Within MS1, Mg2STe (space group #31) (1.5 GPa) is found to have a theoretical band gap of 2.66 eV.